Computed values

compound, space group, system, functional, remark, result
UB6O12, "R-3, No. 148", -, r²SCAN+rVV10, -, enthalpy of formation -2.65 eV per atom
Li5CuO4, "C2/m, No. 12", -, r²SCAN, -, volume 9.4 Å3/atom
Ca2ZrO4, Pbam, -, r²SCAN, -, 1D u_rms(Ca) at 0 K 0.045 Å; 1D u_rms(Zr) at 0 K 0.034 Å; 1D u_rms(O) at 0 K 0.055 Å
Sn2Se3, "P-3m1, No. 164", -, r²SCAN, -, EPC constant λ 0.74; relative contribution of the three lowest phonon branches to λ 43 %; superconducting critical temperature Tc 2.7 K; anisotropic superconducting transition temperature 2.9 K; superconducting transition temperature from the McMillan formula 3.0 K; superconducting transition temperature from the Allen–Dynes formula 3.1 K
V2FeCoIr2Al2, "P-4m2, No. 115", -, r²SCAN, -, worst-axis resistivity scaling figure of merit ρ0 × λ 18.0 ×10⁻¹⁶ Ω m²; current spin polarisation P 26 %
Ga2Te5, "I4/m, No. 87", -2.4% uniaxial strain along [001], GGA-PBEsol, -, lowest Γ-point phonon frequency excluding acoustic modes (imaginary reported as negative) 62.99 cm-1; mean clamped-ion dielectric constant 17.38; long-wavelength index of refraction (isotropic average) 4.168
La2Mn2CGe2, C2/m, "(010) surface, 6.1 Å film", r²SCAN, doubtful, electron work function 3.64 eV
Mn2Ta2O7, "C2/m, No. 12", -, r²SCAN+SOC, -, orbital magnetic moment of tantalum with spins along the b axis -0.002 Bohr magnetons; Ta orbital magnetic moment (spin quantization axis along [201]) -0.005 Bohr magnetons